## Zn2TlSb2 in I4cm, tetragonal
DFT (r2SCAN) results
total spin moment per formula unit: 0.00 μB